Computed values

ScAsO3 [R3m] was studied in r²SCAN+D3(BJ)-ATM, where its static dielectric constant ε_0 equals 9.
SnGe3O4 [I4mm] was studied in rVV10, where its highest zone-center phonon frequency of the computed cell equals 517.7 cm⁻¹.
Within r²SCAN shifted to the HSE06 gap, ZnBeO2 [I-42d] is found to have a long-wavelength refractive index of 1.82, an electronic dielectric constant of 3.31, a refractive index n (λ = 589 nm) of 1.84, a Δn(λ → ∞) of 0.020, a 589 nm birefringence of 0.022 and a ν_d of 47.
Sn3GaAg4Ba2 [P-4m2] was studied in r2SCAN, where its Fermi-level DOS including spin-orbit effects equals 0.47 per eV per atom.